Calculated properties

LiMoO2 [R-3m]; r2SCAN+U; net magnetic moment: 0.00 μB per formula unit
LiThCuP2 [P3m1]; LDA; net magnetic moment: 0.00 μB per formula unit
Mn3Si [Fm-3m]; MVS; net magnetic moment: 7.0 μB per formula unit
HfWV2O8 [P2]; PBE (remark: another spin order may be lower); net magnetic moment: 3.97 μB per formula unit
cubic RbNiF3; r2SCAN; net magnetic moment: 0.00 μB per formula unit
CdAl10O16 [R3m]; r2SCAN; net magnetic moment: 0.00 μB per formula unit
TaMn2B4 [Immm]; r2SCAN; net magnetic moment: 4.66 μB per formula unit
Ba2LaNbO6 [R-3]; r2SCAN; net magnetic moment: 0.00 μB per formula unit